Calculated properties

We ran DFT-r2SCAN on Eu5 Nb4 O15 in P-3m1 and found that its strain at ultimate tensile strength (UTS) is 16 % and its σ_ideal (tension ∥ c) is 19.5 GPa.